First-principles data

Calculations on Pnma AlO2H(100) with a P4mm BaTiO3(100) overlayer with r2SCAN+rVV10 with HSE06 band edges yield a valence-band edge of the film above that of the substrate of 0.914 eV and a conduction-band edge of the film above that of the substrate of -3.65 eV.